At the r²SCAN level, Y6Pt5Ag (#71) shows an Y-4d N(E_F) per eV per Y atom of 0.63, a Pt-5d N(E_F) per eV per Pt atom of 0.22 and an Ag-4d N(E_F) per eV per Ag atom of 0.068. According to r²SCAN, YIrSi3 (#107) has an Y-4d N(E_F) per eV per Y atom of 0.23, an Ir-5d N(E_F) per eV per Ir atom of 0.22 and a Si-3p N(E_F) per eV per Si atom of 0.18.